Calculated properties

[HSE06+SOC] Ca₅(BO₃)₃F (space group Cm, No. 8), n-type carriers: Seebeck coefficient at 900 K and a carrier concentration of 1e+18 cm⁻³ = -565 uV/K, Seebeck coefficient at 900 K and a carrier concentration of 1e+19 cm⁻³ = -368 uV/K, Seebeck coefficient at 900 K and a carrier concentration of 1e+20 cm⁻³ = -181 uV/K, Seebeck coefficient at 900 K and a carrier concentration of 1e+21 cm⁻³ = -41 uV/K
[r2SCAN+U] Ba₃MnRu₂O₉ (barium manganese ruthenium oxide) (space group P3̄m1, No. 164), at 300 kelvin: lattice thermal conductivity along the a axis within a single 100 nm grain = 3.5 W/m-K, lattice contribution to the thermal conductivity along b within one grain of size 100 nm = 3.5 W/m-K, κL along c in a single 100 nm grain = 3.2 W/m-K
[DFT-r2SCAN] Ti₃Ru₂Au intermetallic (space group P4/mmm, No. 123): cell volume per atom = 15 A^3/atom
[r2SCAN+rVV10] cubic Ba₂MgWO₆(110) on cubic La₂O₃(110): work of separation W_sep = 1.24 J/m², minimum distance across the interface d_min = 2.01 Å, interface dipole barrier = 1.13 eV
[DFT-HSE06] TaSn₂ intermetallic (space group I4/mcm, No. 140), (101) surface, 4.3 Å slab (remark: doubtful: the cells may differ in a second way, such as a distortion that only some of them made, so their differences needn't come from the stated change): density of states N(E) averaged over approximately EF ± 0.2 eV = 0.573 states/eV per atom
[r2SCAN+rVV10] Si₀.₄₅Se₀.₃As₀.₂₅ glass (remark: a learned potential made the glass; this method failed its lab check; its conductivities tend to be low): thermal conductivity at 300 K from Allen-Feldman theory = 0.220 W/m-K, thermal diffusivity at 300 K = 0.155 mm²/s
[r2SCAN+rVV10] hexagonal PtSn(101̄1) on cubic TiN(100): work of separation W_sep = 2.10 J/m², minimum distance across the interface d_min = 2.04 Å, ΔΦ (PtSn relative to TiN) = 2.00 eV
[r2SCAN+rVV10] Zr₂TaS₆ (zirconium tantalum sulfide) (space group C2/m, No. 12): modulus of rigidity = 28.5 GPa, Young's modulus (Y) = 69.4 GPa, Poisson ratio = 0.22, mass density = 4.75 g/cm^3, incompressibility K = 32.6 GPa, universal elastic anisotropy index = 4.7
[DFT-HSE06] RbHoS₂ (rubidium holmium sulfide) (space group R3̄m, No. 166), p-type transport: Seebeck coefficient at 600 K and a carrier concentration of 1e+18 cm⁻³ = 653 uV/K, Seebeck coefficient at 600 K and a carrier concentration of 1e+19 cm⁻³ = 455 uV/K, Seebeck coefficient at 600 K and a carrier concentration of 1e+20 cm⁻³ = 261 uV/K, Seebeck coefficient at 600 K and a carrier concentration of 1e+21 cm⁻³ = 95 uV/K
[r2SCAN+rVV10] HgGa₄As₄Se (space group R3m, No. 160): ΔE_hull = 17 meV atom⁻¹, cohesive energy per atom = 3.18 eV atom⁻¹, mass density = 6.05 g/cm^3, SOC-corrected formation energy = -0.399 eV atom⁻¹
[DFT-r2SCAN] LiNbOsAl intermetallic (space group F4̄3m, No. 216): E_form = -0.4 eV atom⁻¹
[DFT-HSE06] ordered CuGaTe₀.₅S₁.₅ (space group C2, No. 5), V_Te (remark: further charges may be stable): trap level Et − Ev (2+/0) = 0.22 eV, trap depth Ec − Et (2+/0) = 1.55 eV, acceptor ionization energy (0/−) = 1.41 eV, trap depth Ec − Et (0/−) = 0.36 eV, trap level Et − Ev (−/2−) = 1.54 eV, trap depth Ec − Et (−/2−) = 0.23 eV
[r2SCAN+rVV10] Hf₀.₅₃Ba₀.₃₅Zr₀.₁₂O₁.₆₅ glass (remark: a learned potential made the glass): average Born effective charge of Ba = 2.78 e, average Born effective charge of Hf = 4.54 e, average Born effective charge of O = -2.39 e, average Born effective charge of Zr = 4.63 e
[r2SCAN+SOC] C₆H₁₂CaO₁₄P₂ (space group P1̄, No. 2), p-type transport (remark: The holes are so heavy that they may hop rather than move in bands, which the calculation assumes): Seebeck coefficient at 900 K and a carrier concentration of 1e+18 cm⁻³ = 811 uV/K, Seebeck coefficient at 900 K and a carrier concentration of 1e+19 cm⁻³ = 613 uV/K, Seebeck coefficient at 900 K and a carrier concentration of 1e+20 cm⁻³ = 414 uV/K, Seebeck coefficient at 900 K and a carrier concentration of 1e+21 cm⁻³ = 209 uV/K
[DFT-HSE06] LiEuIrH₆ (lithium europium iridium hydride) (space group F4̄3m, No. 216): calculated Eg^dir = 1.63 eV
[PBEsol on HSE06 bands+SOC] half-Heusler ZrIrSb, (001) biaxial strain, ε = -1.2%: hole mobility at 300 K averaged over x, y and z = 229.4 cm²/Vs, average hole mobility in the strained plane at 300 K = 236.9 cm²/Vs, hole mobility perpendicular to the strained plane at 300 K = 214.6 cm²/Vs
[DFT-r2SCAN] FePt₄ intermetallic (space group I4/m, No. 87): bulk modulus K = 247 GPa
[evGW0@r2SCAN] KGaTe₂ (potassium gallium telluride) (space group I4̄2d, No. 122): calculated Eg = 2.7 eV
[DFT-HSE06] EuCuP (europium copper phosphide) (space group P6₃/mmc, No. 194): calculated spin-resolved band gap (one channel) = 0.45 eV
[r2SCAN+rVV10] Fm-3m Fe3Al(100) on Fm-3m TiN(100): work of separation W_sep = 4.17 J/m², minimum distance across the interface d_min = 1.90 Å, ΔΦ (Fe₃Al relative to TiN) = 1.10 eV
[G0W0+BSE] Pb₃ZnTaNbO₉ (space group P3m1, No. 156): refractive index n at 589 nm with electron-hole interaction = 2.578
[B3LYP] MgSnO2 (space group Ama2), N substituting for O (next to 1 Mg and 3 Sn), 1 in 16: calculated width of the largest electronic gap close to EF = 1.839 eV, calculated ε(lowest unoccupied) − ε(highest occupied) = 1.207 eV, net spin magnetization integrated over the cell = 1 μB, maximum local spin moment = 0.295 μB
[DFT-r2SCAN] tetragonal BaCu₂S₂: high-frequency dielectric constant = 8.38, ionic dielectric constant ε_ion = 14.3, n = 2.89, refractive index anisotropy (Δn) = 0.117, below-bandgap Fresnel reflectance = 0.237, high-frequency polarizability α∞ = 16.2 Å³ per formula unit
[r2SCAN+rVV10] C₁₅H₁₈O₃ (space group C2, No. 5): b-axis electron effective mass = 1.9 m_0, a-axis electron effective mass = 3.4 m_0
[r2SCAN+rVV10] FGT (Fe₃GeTe₂) (space group P6₃/mmc, No. 194): number of 3d electrons per iron atom in filled states = 6.8, Fe 3d-band center vs. EF (occupied states) = -2.69 eV, number of 4s electrons per germanium atom in filled states = 1.5, Ge 4s-band center vs. EF (occupied states) = -9.76 eV, number of 4p electrons per germanium atom in filled states = 3.0, Ge 4p-band center vs. EF (occupied states) = -4.54 eV
[r2SCAN+rVV10 with HSE06 band edges] Ir(001) on BaO-ended BaZrO3(001) (cubic perovskite structure): Schottky barrier Φn = 1.77 eV
[DFT-r2SCAN] Hf₅Pd₃ intermetallic (space group P6₃/mcm, No. 193), (213̄1) surface (remark: perhaps lowered by a distortion): surface formation energy = 1.8 J/m²
[DFT-r2SCAN] LuBiO₂ (lutetium bismuth oxide) (space group R3̄m, No. 166): cell volume per atom = 18 A^3/atom
[r2SCAN+rVV10] Rb₃Fe₂Se₄ (rubidium iron selenide) (space group Pnma, No. 62): ΔE_hull = 0.0 meV atom⁻¹, cohesive energy per atom = 3.59 eV atom⁻¹, mass density = 4.23 g/cm^3
[DFT-r2SCAN] CaPt₆CuB₂ (calcium platinum copper boride) (space group P6/mmm, No. 191): plasma energy = 5.87 eV, root mean square (RMS) electron velocity on the Fermi surface = 8.13 ×10⁵ m/s, ρ0λ product = 12.1 ×10⁻¹⁶ Ω m², smallest principal plasma frequency = 4.94 eV, plasma frequency along the direction where it is highest = 7.38 eV, ρλ product along the best axis = 8.33 ×10⁻¹⁶ Ω m²
[OFR2] MnNbCo₄ intermetallic (space group Pmma, No. 51), superlattice with 2/2 periodicity: magnetization M = 1.5 Bohr magnetons per atom
[r2SCAN+rVV10 shifted to the HSE06 gap] C₅H₁₃ClN₂O₂ (space group P2₁, No. 4): static refractive index n(0) = 1.61, high-frequency dielectric constant = 2.59, refractive index at 589 nm = 1.62, long-wavelength birefringence = 0.072, birefringence at a wavelength of 589 nm = 0.078, Abbe coefficient = 60